Calculated properties

According to r²SCAN, the Pt-Ga-Sn compound Pt7Ga2Sn (I4/mmm) has a unscreened plasma energy of free electrons of 3.47 eV, a least unscreened plasma energy over polarisations of 2.83 eV, a lowest plasmon of 21.33 eV, a plasmonic quality −ε1/ε2 at 633 nm of 0.18, a sunlight absorbed by an opaque piece of 37 % and a daylight through a 10 nm film of 18 %. According to r2SCAN shifted to the HSE06 gap, chalcopyrite MgSnP2 has a refractive index at long wavelengths of 2.84, an electronic permittivity of 8.07, a refractive index at 589 nm of 3.28, a birefringence at long wavelengths of 0.035, a birefringence at 589 nm of 0.115 and an onset of direct absorption at 1 per μm of 2.19 eV. At the PBEsol level, gold manganese oxide (AuMnO2) (C2/m) (lattice parameters set to AgMnO2 values) (remark: without LO-TO splitting) shows a highest zone-center phonon frequency of 590 cm-1. According to PBEsol, Cr4SbP7 (P1) (under 20 GPa pressure) has a density of states within about 0.4 eV of the Fermi level of 0.343 states/eV per atom. According to r²SCAN, manganese platinum arsenide (MnPt5As) (P4/mmm) has an interband ε2 (3 eV) of 15 and an interband ε2 (5 eV) of 6.9. At the r²SCAN level, Hf2Ni2InBi (I-42d) shows an electron density of states mass of 1.1 m_e, an effective density of conduction states at 300 K of 3e+19 per cm³, a distance to the next conduction band of 0.00 eV, a hole mass of 0.74 m_e, a hole density of states mass of 2.4 m_e and an effective density of valence states at 300 K of 9.1e+19 per cm³. According to PBEsol, the Sr-Ir-Zn-Ga compound SrIrZnGa (R3m) has a density of states within about 0.2 eV of the Fermi level of 0.573 states/eV per atom, a mean Fermi velocity of 4.324 10⁵ m/s, a shear modulus (Hill average) of 23.88 GPa, a Young's modulus (Hill average) of 64.29 GPa, an elastic constant C11 of 138.5 GPa and an elastic constant C12 of 83.10 GPa. At the HSE06 level, boron substituting for gallium (B_{Ga}) (site 4 of 5) in gallium aluminum nitride (Ga5Al3N8) (R3m) (B doping level: 5%) shows a calculated widest gap near the Fermi level of 3.475 eV and a calculated gap between filled and empty levels of 3.475 eV.